{"compound": "K₄Y₃MnTe₈", "space_group": "R3̄m", "method": "r2SCAN+rVV10", "unit cell volume (hexagonal axes) [Å³]": 1632, "number of atoms in the cell": 48}
{"compound": "AuIn3P2Te2", "space_group": "P-4m2", "method": "r2SCAN", "conventional cell volume (Z = 1) [Å³]": 235.3, "volume per atom [Å³]": 29.41}
{"compound": "Mg₅Zn₂O₇", "space_group": "R3̄m", "method": "HSE06", "volume of the conventional unit cell (hexagonal axes) [Å³]": 395.6, "number of formula units Z": 3}
{"compound": "Al₂CS", "space_group": "I4̄2d", "method": "r2SCAN+rVV10", "cell volume V (16 atoms) [Å³]": 241.8}
{"compound": "Ba6ZnIn3Ge4", "space_group": "C2", "method": "PET-MAD-S 1.6 (machine-learned potential)", "cell volume V (Z = 2) [Å³]": 936.4}
{"compound": "Sc2O3", "space_group": "P63cm", "method": "r2SCAN", "cell volume [Å³]": 360.0, "number of atoms in the cell": 30}
{"compound": "Na₂PuF₆", "space_group": "P3̄", "method": "HSE06", "conventional cell volume (Z = 2) [Å³]": 232.2, "volume per atom [Å³]": 12.90}
{"compound": "BaW₂O₇", "space_group": "I4/mmm", "method": "r2SCAN", "conventional cell volume [Å³]": 262.4, "number of atoms in the cell": 20, "volume per atom [Å³]": 13.12}
{"compound": "rock-salt SnSe", "space_group": "Fm-3m", "method": "HSE06", "conventional cell volume (8 atoms) [Å³]": 216.9, "volume per atom [Å³]": 27.11}
{"compound": "LiInSe₂", "space_group": "R3̄m", "method": "r2SCAN", "volume of the conventional unit cell (hexagonal axes, 12 atoms) [Å³]": 260.5}
{"compound": "LiZrPtZn", "space_group": "F4̄3m", "method": "r2SCAN", "cell volume V (16 atoms) [Å³]": 253.4}
{"compound": "ZrTa₂N₃", "space_group": "C2/m", "method": "PET-OMat-S (machine-learned potential)", "cell volume [Å³]": 270.0, "number of formula units Z": 4}
{"compound": "ScZrS₃", "space_group": "P2₁/m", "method": "r2SCAN", "unit cell volume [Å³]": 213.7, "number of atoms in the cell": 10, "volume per atom [Å³]": 21.37}
{"compound": "TaRuAgCu", "space_group": "Pmmm", "method": "r2SCAN", "cell volume V (Z = 1) [Å³]": 59.44}
{"compound": "Na₂CdPb", "space_group": "Fm3̄m", "method": "r2SCAN", "unit-cell volume [Å³]": 415.7, "number of formula units Z": 4, "volume per atom [Å³]": 25.98}
{"compound": "PdAgGa₂", "space_group": "P3̄m1", "method": "r2SCAN", "conventional cell volume (Z = 2) [Å³]": 134.7}